1. orthorhombic In2SrSe4 [Fddd]: HSEsol calculated band gap 2.5 eV
2. MgRu2O6 [P42/mnm], (110) surface: r2SCAN meta-GGA surface energy 1.1 J/m2
3. cubic PdPtScY [F-43m]: WC calculated band gap 0.0 eV
4. rhombohedral NpK6O6 [R-3], Mössbauer signal from 237Np nuclei: r2SCAN meta-GGA isomer shift against NpAl2 (Np) -59 mm/s
5. orthorhombic Pt2IrRh2 [Immm]: r2SCAN meta-GGA mean interband ε2 from 800 to 2500 nm 100
6. Gd2CuTiO6 [P21/m]: r2SCAN meta-GGA (remark: without LO-TO splitting) highest zone-center phonon frequency 735 cm-1
7. monoclinic ScSe2 [C2/m]: HISS calculated smallest direct gap 2.165 eV
8. rhombohedral SrTl3Cs3Br8 [R-3m]: r2SCAN+rVV10 mean electron effective mass 0.56 m_e